formula & space group & system & method & remark & result \\
\hline
Nb3Ir & Pm-3n & Al substituting for Ir, 1 in 8 & PBEsol+DMFT & - & maximum dynamically screened moment of a d shell in the paramagnetic state 0.096 μB; max. instantaneous d moment 1.730 μB \\
orthorhombic Mn$_{5}$Co$_{6}$Si & Immm & - & PBEsol+DMFT & - & maximum dynamically screened moment of a d shell in the paramagnetic state 3.322 μB; max. instantaneous d moment 3.530 μB \\
RuFe2ZnC & P4/mmm & at 10 GPa & PBEsol+DMFT & - & maximum dynamically screened moment of a d shell in the paramagnetic state 1.243 μB; max. instantaneous d moment 2.010 μB; m*/m$_{band}$ 3.284 \\
hexagonal Sc$_{3}$RuRh$_{2}$Ga$_{3}$ & P-62m & - & PBEsol+DMFT & - & maximum dynamically screened moment of a d shell in the paramagnetic state 0.070 μB; max. instantaneous d moment 1.463 μB; m*/m$_{band}$ 1.041 \\
tetragonal YCoAl$_{5}$ & P4/mmm & uniaxial strain ∥ [100]: +1% & PBEsol+DMFT & - & maximum dynamically screened moment of a d shell in the paramagnetic state 0.065 μB; max. instantaneous d moment 1.320 μB; m*/m$_{band}$ 1.089 \\
rhombohedral BaNbP$_{2}$ & R-3m & - & PBEsol+DMFT & - & maximum dynamically screened moment of a d shell in the paramagnetic state 0.234 μB; max. instantaneous d moment 1.728 μB; m*/m$_{band}$ 1.140 \\
orthorhombic manganese disulfide & Fmm2 & - & PBEsol+DMFT & - & maximum dynamically screened moment of a d shell in the paramagnetic state 1.380 μB; max. instantaneous d moment 2.287 μB; m*/m$_{band}$ 3.076 \\
VTiCN & R3m & - & PBEsol+DMFT & - & maximum dynamically screened moment of a d shell in the paramagnetic state 0.252 μB; max. instantaneous d moment 1.773 μB \\
Co4IrAl5 & P4/mmm & - & PBEsol+DMFT & - & maximum dynamically screened moment of a d shell in the paramagnetic state 0.185 μB; max. instantaneous d moment 1.333 μB; m*/m$_{band}$ 1.444 \\
hexagonal BaRh$_{3}$Sn$_{2}$ & P6/mmm & - & PBEsol+DMFT & - & maximum dynamically screened moment of a d shell in the paramagnetic state 0.049 μB; max. instantaneous d moment 1.098 μB; m*/m$_{band}$ 1.096 \\
orthorhombic Ta$_{2}$RuPt & Cmmm & uniaxial strain ∥ [001]: +1.6% & PBEsol+DMFT & - & maximum dynamically screened moment of a d shell in the paramagnetic state 0.000 μB; max. instantaneous d moment 1.487 μB; m*/m$_{band}$ 1.025 \\
L12 MnPt$_{3}$ & - & - & PBEsol+DMFT & - & maximum dynamically screened moment of a d shell in the paramagnetic state 3.902 μB; max. instantaneous d moment 4.017 μB \\
trigonal MgLaNi$_{2}$P$_{2}$ & P-3m1 & -1.5% (11-20) biaxial strain & PBEsol+DMFT & - & maximum dynamically screened moment of a d shell in the paramagnetic state 0.056 μB; max. instantaneous d moment 0.947 μB; m*/m$_{band}$ 1.203 \\
tetragonal ZrNiZnSi$_{2}$ & I-4m2 & - & PBEsol+DMFT & - & maximum dynamically screened moment of a d shell in the paramagnetic state 0.019 μB; max. instantaneous d moment 0.942 μB; m*/m$_{band}$ 1.048 \\
D022 VPt$_{3}$ & I4/mmm & iridium incorporated on the vanadium sublattice (Ir$_{\mathrm{V}}$), 20% Ir doping & PBEsol+DMFT & - & maximum dynamically screened moment of a d shell in the paramagnetic state 0.559 μB; max. instantaneous d moment 1.962 μB \\
orthorhombic Fe$_{2}$Pd$_{3}$Pt$_{2}$Ni & Pmm2 & - & PBEsol+DMFT & - & maximum dynamically screened moment of a d shell in the paramagnetic state 2.732 μB; max. instantaneous d moment 2.892 μB \\
tetragonal Ti$_{2}$Pd$_{5}$Cu & I4/mmm & - & PBEsol+DMFT & - & maximum dynamically screened moment of a d shell in the paramagnetic state 0.515 μB; max. instantaneous d moment 1.653 μB; m*/m$_{band}$ 1.404 \\
tetragonal Fe$_{3}$Pt$_{2}$Pd$_{5}$ & P4/mmm & fixed Fe$_{3}$Pt$_{2}$Ni$_{5}$ cell & PBEsol+DMFT & - & maximum dynamically screened moment of a d shell in the paramagnetic state 2.381 μB; max. instantaneous d moment 2.681 μB \\
CrMn2Ni & P4/mmm & - & PBEsol+DMFT & - & maximum dynamically screened moment of a d shell in the paramagnetic state 3.423 μB; max. instantaneous d moment 3.613 μB \\
cubic Cu$_{6}$ZnO$_{8}$ & Fm-3m & - & PBEsol+DMFT & - & maximum dynamically screened moment of a d shell in the paramagnetic state 0.382 μB; max. instantaneous d moment 0.881 μB; m*/m$_{band}$ 2.899 \\
orthorhombic Hf$_{3}$TaNi$_{2}$ & Fmm2 & - & PBEsol+DMFT & - & maximum dynamically screened moment of a d shell in the paramagnetic state 0.032 μB; max. instantaneous d moment 1.050 μB; m*/m$_{band}$ 1.044 \\
(100)-oriented monoclinic MgSnFeF$_{6}$ surface & C2 & 7.9 Å thick layer & PBEsol+DMFT & - & maximum dynamically screened moment of a d shell in the paramagnetic state 3.919 μB; max. instantaneous d moment 3.929 μB \\
tetragonal V$_{3}$FePt$_{12}$ & P4/mmm & gold incorporated on the platinum sublattice (Au$_{\mathrm{Pt}}$) (site 2 of 5), 8.33% Au doping & PBEsol+DMFT & - & maximum dynamically screened moment of a d shell in the paramagnetic state 2.777 μB; max. instantaneous d moment 2.892 μB \\
cubic Ba$_{2}$ZrMnO$_{6}$ & Fm-3m & - & PBEsol+DMFT & not the ground state & maximum dynamically screened moment of a d shell in the paramagnetic state 2.971 μB; max. instantaneous d moment 3.171 μB \\